Calculated properties

r2SCAN+rVV10 run on monoclinic K₂CsBP₂ (C2/c) finished: CBM effective mass = 0.56 m₀
DFT (r2SCAN) run on tetragonal Zr₂GeSiO₈ (I-4) (remark: doubtful) finished: CBM effective mass = 2.11 m₀
r2SCAN+rVV10 run on monoclinic PbGeS₃ (P2₁/c) finished: CBM effective mass = 0.87 m₀
r2SCAN+rVV10 run on hexagonal Tl₃POS₃ (P6₃) finished: CBM effective mass = 0.40 m₀